Simulation summary

DFT (r2SCAN) gives a (001)-oriented orthorhombic Zr3Co surface (No. 63) (outermost layer Zr, subsurface ZrCo) a surface energy of 1.83 J/m2.
r²SCAN+rVV10 with HSE06 band edges predicts that a vacant selenium site in hexagonal W2MoTe2Se4 (No. 187) (2h site at (1/3, 2/3, 0.25)) has a zero phonon line (hole capture at charge -1) of 0.86 eV, a relaxation energy (hole capture at charge -1) of 0.09 eV, a mean phonon energy (hole capture at charge -1) of 17 meV, a lower bound on the Huang Rhys factor (hole capture at charge -1) of 5.4, a classical barrier to nonradiative capture (hole capture at charge -1) of 1.58 eV and an emission peak if radiative (hole capture at charge -1) of 0.77 eV.
DFT (r2SCAN) predicts that a (01-15)-oriented rhombohedral Ti3Ru4Si surface (No. 166) has a surface energy of 2.95 J/m2.
DFT (r2SCAN) predicts that monoclinic Ba2YCu5S6 (No. 12) has an elastic constant (C44) of 29.4 GPa, an elastic constant (C55) of 28.5 GPa, an elastic constant (C66) of 42.8 GPa, an elastic constant (C15) of 3.5 GPa, an elastic constant (C25) of -5.3 GPa and an elastic constant (C35) of 19.8 GPa.